{"compound": "NaLuAs2O7", "space_group": "C2", "method": "r2SCAN", "average of the 6 shortest interatomic distances from the Lu site [Å]": 2.198}